First-principles data

formula, symmetry, theory, remark, result
LaPdAu11, No. 12, r2SCAN meta-GGA, has imaginary modes, minimum phonon frequency (negative if imaginary) -9 cm^-1; largest phonon frequency in the Brillouin zone 214 cm^-1
Bi2GeS4, No. 166, r2SCAN+rVV10, has imaginary modes, minimum phonon frequency (negative if imaginary) -73 cm^-1; largest phonon frequency in the Brillouin zone 278 cm^-1
Dy(H2PO2)3, No. 12, r2SCAN+rVV10, has imaginary modes, minimum phonon frequency (negative if imaginary) -86 cm^-1; largest phonon frequency in the Brillouin zone 2478 cm^-1
rutile niobium dioxide, -, r2SCAN meta-GGA, has imaginary modes, minimum phonon frequency (negative if imaginary) -140 cm^-1
CrTiNbO6, No. 102, r2SCAN+U, has imaginary modes, minimum phonon frequency (negative if imaginary) -63 cm^-1; largest phonon frequency in the Brillouin zone 826 cm^-1
CaCu2O3, No. 65, r2SCAN meta-GGA, has imaginary modes, minimum phonon frequency (negative if imaginary) -14 cm^-1; largest phonon frequency in the Brillouin zone 688 cm^-1; maximum longitudinal phonon frequency at the Gamma point 688 cm^-1
Ba9Y2Si6O24, No. 148, r2SCAN meta-GGA, has imaginary modes, minimum phonon frequency (negative if imaginary) -22 cm^-1; largest phonon frequency in the Brillouin zone 1061 cm^-1; maximum longitudinal phonon frequency at the Gamma point 1060 cm^-1
Sr3WN4, No. 31, r2SCAN meta-GGA, has imaginary modes, minimum phonon frequency (negative if imaginary) -22 cm^-1; largest phonon frequency in the Brillouin zone 891 cm^-1; maximum longitudinal phonon frequency at the Gamma point 886 cm^-1
tetragonal NbRu, -, r2SCAN meta-GGA, has imaginary modes, minimum phonon frequency (negative if imaginary) -103 cm^-1; largest phonon frequency in the Brillouin zone 229 cm^-1
PrCdTl, P63/mmc, r2SCAN meta-GGA, has imaginary modes, minimum phonon frequency (negative if imaginary) -76 cm^-1; largest phonon frequency in the Brillouin zone 154 cm^-1
TlBr2F, C2/m, r2SCAN+rVV10, has imaginary modes, minimum phonon frequency (negative if imaginary) -11 cm^-1; largest phonon frequency in the Brillouin zone 385 cm^-1; maximum longitudinal phonon frequency at the Gamma point 385 cm^-1
BaSr4U3O14, Cmce, r2SCAN meta-GGA, has imaginary modes, minimum phonon frequency (negative if imaginary) -45 cm^-1; largest phonon frequency in the Brillouin zone 766 cm^-1
Ca3MoO6, C2/m, r2SCAN meta-GGA, has imaginary modes, minimum phonon frequency (negative if imaginary) -125 cm^-1; largest phonon frequency in the Brillouin zone 799 cm^-1
AgGaO(SO4), No. 15, r2SCAN meta-GGA, has imaginary modes, minimum phonon frequency (negative if imaginary) -62 cm^-1; largest phonon frequency in the Brillouin zone 1170 cm^-1; maximum longitudinal phonon frequency at the Gamma point 1170 cm^-1
BiMgTeO6, No. 163, r2SCAN meta-GGA, has imaginary modes, minimum phonon frequency (negative if imaginary) -341 cm^-1
Ruddlesden–Popper Cs2SnI2Cl2, -, r2SCAN+rVV10, has imaginary modes, minimum phonon frequency (negative if imaginary) -44 cm^-1; largest phonon frequency in the Brillouin zone 239 cm^-1; maximum longitudinal phonon frequency at the Gamma point 186 cm^-1